1. RbPbCo2Cl8 [R-3]: r2SCAN+U+rVV10 number of electrons in occupied 4p states per Rb atom 6.0, occupied Rb 4p band center relative to the Fermi level -9.09 eV, number of electrons in occupied 6s states per Pb atom 1.8, occupied Pb 6s band center relative to the Fermi level -6.32 eV, number of electrons in occupied 6p states per Pb atom 1.3, number of electrons in occupied 3d states per Co atom 7.2
2. MAX-phase Ti2GaC: r2SCAN average vibrational frequency of the titanium atoms 287 1/cm, average vibrational frequency of the gallium atoms 132 1/cm, average vibrational frequency of the carbon atoms 606 1/cm
3. monoclinic Ag2CdSiTe3Se [Cm]: r2SCAN+rVV10 formation energy from the elements -0.2 eV per atom
4. tetragonal Sr2GaO3Cl [P4/nmm]: HSE06 computed band gap 4.2 eV